First-principles data

When a (100) slab of C₃H₃F₃NNaO₃S (Pnma) (HF termination above 2 F, from the bulk band edges) is calculated with DFT-HSE06, the E_vac − E_CBM is -0.17 eV.